Simulation summary

Formula	Symmetry	Case	Theory	Remark	Result
orthorhombic ScPuS3	Pnma, #62	-	r²SCAN	-	density-of-states mass of conduction electrons 9.1 mₑ; N_C (300 K) 6.9e+20 cm^-3; gap to the next-higher conduction band in the same spin channel 0.00 eV; energy separation to the opposite-spin conduction band minimum 0.77 eV; m_h 8.5 mₑ; m_h* (DOS) 4.3 mₑ
BeZn3S4	P-43m	-	r²SCAN+D3(BJ)	-	ε(0) 8.1
hexagonal MnNi3Ge2	P63/mmc, #194	-	r²SCAN	-	cell volume per atom 12.4 Å³ per atom
tetragonal LaBi2O4Se	P4/mmm, #123	-	r²SCAN	-	cell volume per atom 18.4 Å³ per atom
SrCu4Au8	I4/mmm	-	r²SCAN	-	ΔH_f -0.24 eV/atom
orthorhombic BaIn2GaSn	Imm2, #44	-	r²SCAN	-	elastic shear modulus 14.9 GPa; modulus of elasticity 40.0 GPa; ν 0.34; crystal density 6.31 g/cm³; inverse volume compressibility 42.3 GPa; universal anisotropic index 4.5
monoclinic Ba2SnTe2S2	P21/m, #11	free holes	r²SCAN+SOC	The undoped crystal's own electrons and holes change the coefficient by 10 μV/K or more up to 10¹⁸ per cm³ at 900 K, and the second set's often at heavier doping and lower temperature too. Those values hang on the gap, and on giving electrons and holes the same relaxation time. r2SCAN usually makes a gap too narrow. HSE06 gives these bands a gap of 1.30 eV	(PF/τ)_max (300 K) 3.4 ×10¹⁰ W/(m K² s); (PF/τ)_max (600 K) 8.9 ×10¹⁰ W/(m K² s); (PF/τ)_max (900 K) 14 ×10¹⁰ W/(m K² s)
tetragonal Ag2CdSiTe4	I-4, #82	-	r²SCAN+rVV10	-	lattice thermal conductivity along the most conductive direction at 300 K (BTE, r2SCAN) 0.83 W m⁻¹ K⁻¹